K<sub>4</sub>SrU<sub>3</sub>O<sub>12</sub> (space group Im-3m, No. 229) / r²SCAN / electron density of states mass 19 m_e / effective density of conduction states at 300 K 2.1e+21 per cm³ / distance to the next conduction band 0.00 eV / hole mass 2.4 m_e / hole density of states mass 7.8 m_e / effective density of valence states at 300 K 5.4e+20 per cm³
PtAsP (space group P2<sub>1</sub>3, No. 198) / r²SCAN / electron density of states mass 0.65 m_e / effective density of conduction states at 300 K 1.3e+19 per cm³ / distance to the next conduction band 0.00 eV / hole mass 0.23 m_e / hole density of states mass 1.3 m_e / effective density of valence states at 300 K 3.8e+19 per cm³
C<sub>15</sub>H<sub>16</sub>O<sub>3</sub>S (space group Pc, No. 7) / r2SCAN+rVV10 / electron density of states mass 3.9 m_e / effective density of conduction states at 300 K 1.9e+20 per cm³ / distance to the next conduction band 0.00 eV / hole mass 11 m_e / hole density of states mass 7.2 m_e / effective density of valence states at 300 K 4.8e+20 per cm³
La<sub>2</sub>Zr<sub>2</sub>O<sub>7</sub> (space group Cmc2<sub>1</sub>, No. 36) / r²SCAN / electron density of states mass 2.1 m_e / effective density of conduction states at 300 K 7.6e+19 per cm³ / distance to the next conduction band 0.29 eV / hole mass 6.5 m_e / hole density of states mass 12 m_e / effective density of valence states at 300 K 1e+21 per cm³
AgZn<sub>3</sub>InS<sub>5</sub> (space group P1, No. 1) / r²SCAN / electron density of states mass 0.19 m_e / effective density of conduction states at 300 K 2.1e+18 per cm³ / distance to the next conduction band 0.93 eV / hole mass 1.3 m_e / hole density of states mass 1.5 m_e / effective density of valence states at 300 K 4.8e+19 per cm³
ordered LiGa<sub>0.25</sub>Al<sub>0.75</sub>O<sub>2</sub> (space group R-3m, No. 166) / r²SCAN / electron density of states mass 0.55 m_e / effective density of conduction states at 300 K 1e+19 per cm³ / distance to the next conduction band 2.26 eV / hole mass 2.5 m_e / hole density of states mass 10 m_e / effective density of valence states at 300 K 8.5e+20 per cm³
Co<sub>4</sub>(C<sub>2</sub>O<sub>4</sub>)(PO<sub>4</sub>)<sub>2</sub>·2H<sub>2</sub>O (space group P2<sub>1</sub>/c, No. 14) / r2SCAN+U+rVV10 / electron density of states mass 9.7 m_e / effective density of conduction states at 300 K 7.6e+20 per cm³ / distance to the next conduction band of its spin 0.00 eV / hole mass 11 m_e / hole density of states mass 9.8 m_e / effective density of valence states at 300 K 7.7e+20 per cm³
Ag6NiF8 (space group R-3) / r2SCAN+U / electron density of states mass 0.40 m_e / effective density of conduction states at 300 K 6.3e+18 per cm³ / distance to the next conduction band of its spin 3.52 eV / distance to the conduction bottom of the other spin 0.02 eV / hole mass 6.0 m_e / hole density of states mass 9.4 m_e
Tl<sub>2</sub>SnCl<sub>2</sub>F<sub>4</sub> (space group C2/m, No. 12) / r2SCAN+rVV10 / electron density of states mass 0.86 m_e / effective density of conduction states at 300 K 2e+19 per cm³ / distance to the next conduction band 1.49 eV / hole mass 1.9 m_e / hole density of states mass 5.1 m_e / effective density of valence states at 300 K 2.9e+20 per cm³
Ra<sub>2</sub>H<sub>3</sub>Cl (space group P-3m1, No. 164) / r²SCAN / electron density of states mass 1.4 m_e / effective density of conduction states at 300 K 4.1e+19 per cm³ / distance to the next conduction band 1.05 eV / hole mass 0.61 m_e / hole density of states mass 1.4 m_e / effective density of valence states at 300 K 4e+19 per cm³
CaMgZnF6 (space group P-31c) / r²SCAN / electron density of states mass 0.57 m_e / effective density of conduction states at 300 K 1.1e+19 per cm³ / distance to the next conduction band 1.26 eV / hole mass 20 m_e / hole density of states mass 21 m_e / effective density of valence states at 300 K 2.4e+21 per cm³
Rb<sub>3</sub>PuBr<sub>7</sub> (space group Cm, No. 8) / r2SCAN+rVV10 / electron density of states mass 17 m_e / effective density of conduction states at 300 K 1.7e+21 per cm³ / distance to the next conduction band of its spin 0.31 eV / hole mass 20 m_e / hole density of states mass 15 m_e / effective density of valence states at 300 K 1.4e+21 per cm³
K<sub>3</sub>GaH<sub>6</sub> (space group Cmc2<sub>1</sub>, No. 36) / r²SCAN / electron density of states mass 2.2 m_e / effective density of conduction states at 300 K 8.3e+19 per cm³ / distance to the next conduction band 0.00 eV / hole mass 2.5 m_e / hole density of states mass 6.3 m_e / effective density of valence states at 300 K 4e+20 per cm³
C<sub>17</sub>H<sub>14</sub>N<sub>2</sub>O (space group P-1, No. 2) / r2SCAN+rVV10 / electron density of states mass 5.9 m_e / effective density of conduction states at 300 K 3.6e+20 per cm³ / distance to the next conduction band 0.02 eV / hole mass 16 m_e / hole density of states mass 9.5 m_e / effective density of valence states at 300 K 7.3e+20 per cm³
Rb<sub>3</sub>Au<sub>2</sub>TlBi<sub>2</sub> (space group Pm, No. 6) / r2SCAN+rVV10 / electron density of states mass 0.61 m_e / effective density of conduction states at 300 K 1.2e+19 per cm³ / distance to the next conduction band 0.79 eV / hole mass 0.42 m_e / hole density of states mass 0.44 m_e / effective density of valence states at 300 K 7.4e+18 per cm³
GdErH2I4 (space group P-6m2) / r2SCAN+rVV10 / electron density of states mass 25 m_e / effective density of conduction states at 300 K 3.2e+21 per cm³ / distance to the next conduction band of its spin 0.00 eV / hole mass 1.3 m_e / hole density of states mass 2.1 m_e / effective density of valence states at 300 K 7.9e+19 per cm³
Na<sub>2</sub>AgMgBr<sub>5</sub> (space group Cmc2<sub>1</sub>, No. 36) / r2SCAN+rVV10 / electron density of states mass 0.32 m_e / effective density of conduction states at 300 K 4.6e+18 per cm³ / distance to the next conduction band 1.03 eV / hole mass 3.3 m_e / hole density of states mass 4.6 m_e / effective density of valence states at 300 K 2.5e+20 per cm³
Tl<sub>3</sub>AcNp<sub>2</sub>Te<sub>6</sub> (space group C2/m, No. 12) / r2SCAN+rVV10 / electron density of states mass 1.7 m_e / effective density of conduction states at 300 K 5.6e+19 per cm³ / distance to the next conduction band of its spin 0.00 eV / distance to the conduction bottom of the other spin 0.37 eV / hole mass 0.42 m_e / hole density of states mass 0.34 m_e
BaO (space group P6<sub>3</sub>/mmc, No. 194) / r2SCAN+rVV10 / electron density of states mass 0.43 m_e / effective density of conduction states at 300 K 7e+18 per cm³ / distance to the next conduction band 2.60 eV / hole mass 1.4 m_e / hole density of states mass 3.6 m_e / effective density of valence states at 300 K 1.7e+20 per cm³
antifluorite Li<sub>2</sub>Te (space group Fm-3m, No. 225) / r²SCAN / electron density of states mass 0.77 m_e / effective density of conduction states at 300 K 1.7e+19 per cm³ / distance to the next conduction band 2.04 eV / hole mass 0.79 m_e / hole density of states mass 2.6 m_e / effective density of valence states at 300 K 1e+20 per cm³
C<sub>9</sub>H<sub>11</sub>NO<sub>5</sub> (space group P2<sub>1</sub>, No. 4) / r2SCAN+rVV10 / electron density of states mass 7.7 m_e / effective density of conduction states at 300 K 5.4e+20 per cm³ / distance to the next conduction band 0.02 eV / hole mass 4.1 m_e / hole density of states mass 4.2 m_e / effective density of valence states at 300 K 2.2e+20 per cm³
K<sub>4</sub>As<sub>2</sub>Se<sub>5</sub> (space group P2<sub>1</sub>/c, No. 14) / r2SCAN+rVV10 / electron density of states mass 5.0 m_e / effective density of conduction states at 300 K 2.8e+20 per cm³ / distance to the next conduction band 0.00 eV / hole mass 2.4 m_e / hole density of states mass 4.9 m_e / effective density of valence states at 300 K 2.7e+20 per cm³
C<sub>17</sub>H<sub>18</sub>N<sub>4</sub>S (space group P-1, No. 2) / r2SCAN+rVV10 / electron density of states mass 4.0 m_e / effective density of conduction states at 300 K 2e+20 per cm³ / distance to the next conduction band 0.09 eV / hole mass 14 m_e / hole density of states mass 8.7 m_e / effective density of valence states at 300 K 6.4e+20 per cm³
Cr<sub>2</sub>SeS<sub>2</sub> (space group Immm, No. 71) / r²SCAN / electron density of states mass 4.6 m_e / effective density of conduction states at 300 K 2.5e+20 per cm³ / distance to the next conduction band of its spin 0.00 eV / hole mass 0.74 m_e / hole density of states mass 0.82 m_e / effective density of valence states at 300 K 1.9e+19 per cm³